Simulation summary

Au7Zn2 (space group #164); r2SCAN; absorption of a small sphere in water (400 to 700 nm) 30 μm²/μm³; absorption of a small sphere in water (700 to 1350 nm) 1.0 μm²/μm³
Cu2CdSnSe3S (space group #8), Cu interstitial; a hydrogen-like model (on r2SCAN's band mass) (remark: a hydrogen-like estimate); defect's donor level, below the conduction-band bottom 0.01 eV; defect's deepest level, from the nearer band edge 0.01 eV
RbBS3 (space group P21/c); r2SCAN; mean longitudinal polar phonon 15 meV
CaSb10O10S6 (space group C2/c); r2SCAN; bulk over shear modulus 1.92; longitudinal sound speed 3.11 km/s; transverse sound speed 1.73 km/s; mean sound speed 1.92 km/s; Debye temperature 209 K; minimum lattice thermal conductivity 0.49 W/(m K)
Fe4Cu5 (space group #139); MACE-MPA-0 (machine-learned potential); elastic constant C44 96.16 GPa; Poisson's ratio (Hill average) 0.358; longitudinal speed of sound in a polycrystal 4.885 km/s; transverse speed of sound in a polycrystal 2.296 km/s; elastic Debye temperature 335.4 K
Na3B3O4(OH)4 (space group Cc); r2SCAN; elastic constant (C46) -2.9 GPa
ScNbO4 (space group #12), electrons in the conduction band; HSE06+SOC; highest power factor over relaxation time (300 K) 4.9 ×10¹⁰ W/(m K² s); highest power factor over relaxation time (600 K) 14 ×10¹⁰ W/(m K² s); highest power factor over relaxation time (900 K) 22 ×10¹⁰ W/(m K² s)
PoTeSe (space group #11), (001) surface plane; r2SCAN+rVV10; surface ionization energy 5.2 eV
PdSi2 (space group Pnnm); AM05; calculated band gap 0.0 eV
Rh(111)/YAlO3(001) interface; r2SCAN+rVV10 (remark: this method failed a lab check: a work of adhesion's change between two substrates); work of separation 1.71 J/m²; work of adhesion (at most twice the metal's surface energy) 1.71 J/m²; contact angle 111 degrees
KHg2AlSe4 (space group #23); r2SCAN+rVV10; field gradient Vzz (K) 0.63 ×10²¹ V/m²; field gradient's asymmetry (K) 0.24; quadrupole coupling size (K) 0.923 MHz; highest NQR line (K) 0.466 MHz; field gradient Vzz (Al) -0.28 ×10²¹ V/m²; field gradient's asymmetry (Al) 0.94
SrSeO3 (space group #11), electrons in the conduction band; r2SCAN+SOC; highest power factor over relaxation time (300 K) 12 ×10¹⁰ W/(m K² s); highest power factor over relaxation time (600 K) 25 ×10¹⁰ W/(m K² s); highest power factor over relaxation time (900 K) 36 ×10¹⁰ W/(m K² s)
Y3CSb (space group #63); r2SCAN; band centre from the Fermi level (filled shells, Sb 5p) -2.90 eV
t-ZrO2; r2SCAN; electron density of states mass 1.0 m_e; effective density of conduction states at 300 K 2.5e+19 per cm³; distance to the next conduction band 0.45 eV; hole mass 1.8 m_e; hole density of states mass 8.0 m_e; effective density of valence states at 300 K 5.7e+20 per cm³
Ba3Sb2Se7 (space group #15); HSE06; calculated least direct gap 2.01 eV; calculated band gap with spin-orbit coupling 1.94 eV; calculated least direct gap with spin-orbit coupling 1.95 eV
SrVF5 (space group #14); r2SCAN+U; gap slope with pressure -13.5 meV/GPa; calculated gap slope with log volume 0.87 eV; calculated least direct gap slope with log volume 0.82 eV; log moment slope with log volume 0.00; hydrostatic bulk modulus 64.3 GPa
Sr2TiMoO6 (space group #12); r2SCAN+U; energy above hull 8 meV/atom; density 5.55 g/cm³
In (space group #176), (11-20) surface plane, slab thickness = 8.8 Å; PBEsol; mean distance to the nearest neighbour 3.062 Å; distance between the film's outermost nuclei 7.939 Å; shortest distance between two atoms 2.990 Å
Ti2CrPd (space group #123); r2SCAN; colour CIELAB (L*) 77; colour CIELAB (a*) 2; colour CIELAB (b*) -1; colour CIELAB (C*) 3
SrCoF4 (space group #88); r2SCAN+U; largest spin moment within a sphere 2.58 μB
CsRbH2Br3Cl (space group C2); HSE06; elastic Debye temperature 123.9 K
YFe10Si2 (space group #71); r2SCAN; volume 13 Å³ per atom
ordered In0.5Al0.5N (space group #26), Al antisite on the In site, atomic chemical potentials pinned by the products of host decomposition; r2SCAN with HSE06 band edges; formation energy with Fermi level at valence band top (charge 0) 0.25 eV
ZrTi2Ru (space group P4mm); r2SCAN; density 6.927 g/cm³; mean distance to the nearest neighbour 2.746 Å; lattice constant a 3.148 Å; lattice constant c 6.968 Å; mean distance from the Ti site to its 14 nearest neighbours 3.022 Å
Y8As4P3S (space group #166); r2SCAN; permittivity at 633 nm (ε1) 10; permittivity at 633 nm (ε2) 8.9
MgO (space group Fm-3m), F on O's site next to Ti on Mg's site; PBE0; transition level above valence band (+3/+2) 2.93 eV; transition level above valence band (+2/+1) 4.63 eV; transition level above valence band (+1/0) 6.62 eV
RbBaZnF6 (space group #74); HSE06; sizes of the largest moments within atomic spheres (Zn) 0.31 μB; sizes of the largest moments within atomic spheres (F) 0.17 μB
SrSe3 (space group Pc); r2SCAN+rVV10; energy above hull 45 meV/atom; cohesive energy 3.66 eV/atom; density 4.77 g/cm³
La2CuAuAl6 (space group #99); r2SCAN; colour CIELAB (L*) 81; colour CIELAB (a*) 0.00; colour CIELAB (b*) 2; colour CIELAB (C*) 2
wolframite-type InVO4, P substitutional on O (2-fold site), 12.5% P doping; LDA+U; net spin moment of the cell 1 μB; largest spin moment on one atom 1.019 μB
Ti24Ga8C16O (space group #187), NM calculation; r2SCAN; volume 12 Å³ per atom
Ba2RhAu (space group #38); r2SCAN; mean Bader charge (Ba) 1.15 e; mean Bader charge (Rh) -1.17 e; mean Bader charge (Au) -1.12 e